[DFT-r2SCAN] Pb3Zr2TiO9 (lead zirconium titanium oxide) [Cm]: electron Frohlich coupling = 3.45, electron polaron binding = 204 meV, hole Frohlich coupling = 2.28, hole polaron binding = 133 meV, hole polaron mass = 1.1 m_e
[DFT-r2SCAN] NO3Zr8 [C2/m]: shear modulus = 99.9 GPa, Young's modulus = 251 GPa, Poisson ratio = 0.26, density = 6.77 g/cm³, hydrostatic bulk modulus = 171 GPa, universal anisotropy index = 0.46
[HSE06+SOC] CaGa2P2 (calcium gallium phosphide) [P6_3/mmc]: undoped conductivity over relaxation time (a, 600 K) = 0.0041 ×10¹⁸ per Ω m s, undoped conductivity over relaxation time (a, 900 K) = 0.086 ×10¹⁸ per Ω m s, undoped conductivity over relaxation time (c, 600 K) = 0.0065 ×10¹⁸ per Ω m s, undoped conductivity over relaxation time (c, 900 K) = 0.13 ×10¹⁸ per Ω m s
[r2SCAN+U] YAg3Ni4O12 (yttrium silver nickel oxide) [Im-3]: absorption of a small sphere in water (400 to 700 nm) = 15 μm²/μm³, absorption of a small sphere in water (700 to 1350 nm) = 11 μm²/μm³
[GW (G0W0 from r2SCAN)] GeO4Sr2 [P2_1/c]: computed band gap = 6.5 eV
[HSE06+D3] Cs6GaSb3 (cesium gallium antimonide) [P6_3/mmc]: computed band gap = 0.3 eV
[r2SCAN+rVV10] Pnma CoB(110) on P-3m1 PtSe2(0001): work of separation = 1.12 J/m², shortest distance across = 2.10 Å, contact potential = 0.316 eV
[r2SCAN+rVV10 with HSE06 band edges] FRhS [P3m1], point defect P_{S}: unpaired electrons (charge +1) = 0.00, unpaired electrons (charge 0) = 1, unpaired electrons (charge -1) = 0.00
[r2SCAN+rVV10 with HSE06 band edges] As4Ga4HgSe [R3m], point defect Si_{Ga}, 3a site (0, 0, 0.4), most favorable growth conditions for the defect: formation energy with Fermi level at valence band top (charge +1) = -0.24 eV, formation energy with Fermi level at valence band top (charge 0) = 0.74 eV
[rVV10] BaPb2C2O6F2 [R-3m], sheet, 2 layers: cleavage energy = 0.6 J/m2
[HSE06+SOC] MgS0.875Te0.125/MgS0.0625Se0.9375 on InP(001): electron barrier from the first layer into the second = -0.098 eV, hole barrier from the first layer into the second = 0.256 eV, computed first layer's gap = 3.386 eV, computed second layer's gap = 3.544 eV
[r2SCAN+rVV10] CsLiUTe3 [Cmcm]: mean Bader charge (Cs) = 0.78 e, mean Bader charge (Li) = 0.87 e, mean Bader charge (U) = 1.78 e, mean Bader charge (Te) = -1.14 e
[DFT-r2SCAN] Ba2ScSnO6 (barium scandium tin oxide) [Fm-3m]: unscreened plasma energy of free electrons = 1.71 eV, lowest plasmon = 1.11 eV, width of clear window above plasmon = 4.69 eV, sunlight absorbed by an opaque piece = 82 %, daylight through a 10 nm film = 98 %, mean interband ε2 from 800 to 2500 nm = 0.99
[DFT-r2SCAN] Zr2Ti3Ge4 (zirconium titanium germanide) [P2_1/c]: lattice constant a = 6.948 Å, lattice constant b = 6.932 Å, lattice constant c = 6.777 Å, density = 6.669 g/cm³, mean distance to the nearest neighbour = 2.599 Å, β of the conventional cell = 109.8 °
[DFT-r2SCAN] chalcopyrite CuGaSe2 [I-42d]: elastic constant (C11) = 96.5 GPa, elastic constant (C12) = 55.8 GPa, elastic constant (C13) = 56.6 GPa, elastic constant (C33) = 96.8 GPa, elastic constant (C44) = 44.1 GPa, elastic constant (C66) = 44.5 GPa
[r2SCAN+rVV10 with HSE06 band edges] PrOI (001) on a SrO (100) substrate (remark: 4f levels left out): valence offset (film less substrate) = -1.94 eV, conduction offset (film less substrate) = -2.39 eV